DFT results

TlKI2 (#12)
functional: DFT-HSE06
cell volume V: 364.1 Å³
number of formula units Z: 2
volume per atom: 45.51 Å³

ZnAlSn6Ca4 (#1)
functional: HISS
cell volume V: 319.7 Å³
number of formula units Z: 1